crystal, space group, theory, magnetization allowing for noncollinear spins [T], m_net per magnetic atom (spins free to rotate) [μB]
Fe3Sc2GaO9, P-3c1, r2SCAN+U, 0.00, 0.00